Simulation summary

largely disordered Lu on amorphous HfSiO4 with 7 O/nm² between them
functional: DFT (r2SCAN)
remark: a learned potential made the glass
electrode work function (WF) after interface cleavage: 3.209 eV

Al2O3–crystalline Ni3Nb interface
functional: DFT (r2SCAN)
remark: a learned potential made the glass
electrode work function (WF) after interface cleavage: 4.123 eV
unrelaxed interfacial separation energy per unit area: 2.772 J/m²

largely disordered Be3Pt on amorphous Al2O3
functional: DFT (r2SCAN)
remark: a learned potential made the glass
electrode work function (WF) after interface cleavage: 4.251 eV
unrelaxed interfacial separation energy per unit area: 2.776 J/m²

HfO2–crystalline HfTiC2 interface, with 7 O/nm² at the interface
functional: DFT (r2SCAN)
remark: a learned potential made the glass
electrode work function (WF) after interface cleavage: 5.165 eV

ZrO2–largely disordered BePd interface, with 4.5 O/nm² at the interface
functional: DFT (r2SCAN)
remark: a learned potential made the glass
electrode work function (WF) after interface cleavage: 4.847 eV

Al2O3–Ru3In interface
functional: DFT (r2SCAN)
remark: a learned potential made the glass
electrode work function (WF) after interface cleavage: 4.291 eV
unrelaxed interfacial separation energy per unit area: 0.810 J/m²

Al2O3–La3Al interface
functional: DFT (r2SCAN)
remark: a learned potential made the glass
electrode work function (WF) after interface cleavage: 2.69 eV

Al2O3–crystalline Ti3ScN4 interface
functional: DFT (r2SCAN)
remark: a learned potential made the glass
electrode work function (WF) after interface cleavage: 2.415 eV
unrelaxed interfacial separation energy per unit area: 1.220 J/m²

ZrO2–crystalline Ta3Ti interface, with 4.5 O/nm² at the interface
functional: DFT (r2SCAN)
remark: a learned potential made the glass
electrode work function (WF) after interface cleavage: 4.635 eV
unrelaxed interfacial separation energy per unit area: 3.518 J/m²